NiCrO(PO4) [C2/c] / r2SCAN+U / P–O nearest-neighbor distance 1.53 Å / Cr–O nearest-neighbor distance 1.97 Å / Ni–O nearest-neighbor distance 2.05 Å
CsCdAs [P4/nmm] / DFT-HSE06 / calculated direct band gap 0.938 eV
Ca3Si2P4 [P21/c] / DFT-r2SCAN / high-frequency dielectric constant 8.53 / ionic dielectric constant 6.02 / RI 2.92 / optical anisotropy Δn 0.199 / normal-incidence reflectance below the band gap 0.240 / αel 33.6 Å³ per formula unit
NaPb2Mn2V3O12 [C2/c] / r2SCAN+U / largest atom-resolved magnetic moment 4.12 μB / magnetisation μ0M 0.00 T / energy by which FM order is favored over the best competing order -6 meV per magnetic atom
TaMoCN [Imm2] / DFT-r2SCAN / electronic density of states N(EF) with SO coupling 0.02 per eV per atom
Zr2CoNi [P21/m], ε_biax = +0.5% in the (001) plane / DFT-PBEsol / lowest zone-center optical phonon frequency (negative if imaginary) 91.54 cm-1
YCo6Zn6 [Immm] / DFT-r2SCAN / magnetisation μ0M 0.58 T / spin polarization at the Fermi level 27 %
WPd3 [P4/mmm] / RPA@r2SCAN / ΔHf -0.1 eV/atom
ZrRhB4 [Pbam] / DFT-r2SCAN / ⟨ε2^inter⟩ (800–2500 nm) 39
BaAlO(BO3) [P21/c] / DFT-r2SCAN / magnetization M 0.0 μB/atom
MgSiN2(100) with a Ni(111) overlayer / r2SCAN+rVV10 / interlayer distance at the interface 1.79 Å
HfFeIr [Imma] / DFT-r2SCAN / density of states at the Fermi level 0.60 per eV per atom